formula  symmetry  theory  result
Sc4CoZn3  P4/mmm, No. 123  r2SCAN  largest on-site spin moment (sphere-integrated) 1.43 μB
Pd6CuAl5  Immm, No. 71  r2SCAN  Im ε_inter at ħω = 3 eV 4.2; Im ε_inter at ħω = 5 eV 5.2